First-principles data

Task: estimate the r2SCAN+rVV10 result for FeBSe3 [C2/m].
Answer: cell volume 370.4 Å³, number of atoms in the cell 20 and volume per atom 18.52 Å³

Q: What does SevenNet-0 (machine-learned potential) give for TaPt$_3$ [#221]?
A: The volume of the unit cell (Z = 1) is 63.88 Å³ and the volume per atom is 15.97 Å³.

Task: estimate the optB88-vdW result for Cd$_3$S$_2$Te [#164].
Answer: unit cell volume (12 atoms) 282.2 Å³ and volume per atom 23.52 Å³

Q: What does r2SCAN+U give for Na$_2$CrF$_4$ [#14]?
A: The volume of the conventional unit cell is 177.0 Å³ and the number of atoms in the cell is 14.

Task: estimate the r²SCAN result for Ag$_2$HgSiSe$_2$S$_2$ [#5].
Answer: cell volume 382.4 Å³ and number of formula units Z 2

Task: estimate the r2SCAN+rVV10 result for Zr$_2$AgIn [#123].
Answer: volume of the conventional unit cell (4 atoms) 82.27 Å³

Task: estimate the PBEsol result for HfAu [#129].
Answer: cell volume V (4 atoms) 75.20 Å³

Q: What does r2SCAN+rVV10 give for Ag$_3$ZrI$_2$Cl$_6$ [#12]?
A: The volume of the conventional unit cell is 640.8 Å³ and the number of formula units Z is 2.

Q: What does PBE give for W$_3$BP$_2$ [#38]?
A: The cell volume is 318.2 Å³ and the number of formula units Z is 4.

Task: estimate the r2SCAN+rVV10 result for Cs$_2$HF [#123].
Answer: volume of the conventional unit cell 98.56 Å³ and number of atoms in the cell 4

Task: estimate the PET-OMAD-S+D3(BJ) (machine-learned potential) result for Sb2SSeTe [R3m, no. 160].
Answer: volume of the unit cell (hexagonal axes) 381.0 Å³ and number of formula units Z 3

Q: What does SevenNet-0 (machine-learned potential) give for Ga$_4$NP$_2$As [#8]?
A: The unit-cell volume (Z = 2) is 309.1 Å³.